{"formula": "Sn2GeSe6", "sg": "C2/m", "case": "isolated sheet, 1 layer", "xc": "r²SCAN+D3(BJ)", "cleavage energy [J/m2]": 0.3}
{"formula": "MgSbSe3", "sg": "R-3", "case": "isolated sheet, 1 layer", "xc": "PET-MAD-S 1.6+D3(BJ) (machine-learned potential)", "cleavage energy [J/m2]": 0.3}